{"formula": "magnesium zinc selenide MgZnSe2", "sg": "#156", "case": "ε_biax = -1% in the (0001) plane", "xc": "DFT-LDA", "volume [Å^3/atom]": 23.2}
{"formula": "CaY2HfO6", "sg": "R3", "xc": "HSE06 hybrid DFT", "volume [Å^3/atom]": 13.9}